Q: What does PBEsol give for Cr$_5$W$_3$ (P4/mmm)?
A: The unit cell volume (8 atoms) is 103.4 Å³ and the volume per atom is 12.93 Å³.